Calculated properties

Q: What does r²SCAN give for Au3GaAl2 (P21/m)?
A: The density of electronic states at εF is 0.23 per eV per atom.

Q: What does r²SCAN give for Y5Ru4Ag intermetallic (P4/mmm)?
A: The density of electronic states at εF is 0.47 per eV per atom.

Q: What does r²SCAN give for Zr3AsN (Cmcm)?
A: The density of electronic states at εF is 0.31 per eV per atom.

Task: estimate the r²SCAN result for Sc3NiAl2C (Fd-3m).
Answer: density of electronic states at εF 0.36 per eV per atom

Q: What does r²SCAN give for PtCu2Zn (I-4m2)?
A: The density of electronic states at εF is 0.25 per eV per atom.

Q: What does r²SCAN give for MgPd3H (magnesium palladium hydride) (Pm-3m)?
A: The density of electronic states at εF is 0.65 per eV per atom.

Task: estimate the r²SCAN result for LaMg4Ag2 intermetallic (P4_2/mnm).
Answer: density of electronic states at εF 0.48 per eV per atom

Task: estimate the r²SCAN result for Hf2Rh2Au intermetallic (P4/mbm).
Answer: density of electronic states at εF 0.63 per eV per atom

Q: What does r²SCAN give for La3Ga2Sn2 (Immm)?
A: The density of electronic states at εF is 0.48 per eV per atom.

Task: estimate the r²SCAN+U result for Mn3AsO8 (P6_3mc).
Answer: density of electronic states at εF 0.22 per eV per atom

Q: What does r²SCAN give for SrMg3Ir (P4/nmm)?
A: The density of electronic states at εF is 0.47 per eV per atom.

Q: What does r²SCAN give for ZrNiRuIn intermetallic (F-43m)?
A: The density of electronic states at εF is 0.59 per eV per atom.

Task: estimate the r²SCAN result for Sr4Au3Ge (strontium gold germanide) (Pmm2).
Answer: density of electronic states at εF 0.71 per eV per atom

Task: estimate the r²SCAN result for Y3TiAl8 intermetallic (R3m).
Answer: density of electronic states at εF 0.41 per eV per atom

Q: What does r²SCAN give for NbMo2B4 (niobium molybdenum boride) (Immm)?
A: The density of electronic states at εF is 0.34 per eV per atom.

Task: estimate the r²SCAN result for LaPd4Cu2 intermetallic (I4/mmm).
Answer: density of electronic states at εF 0.38 per eV per atom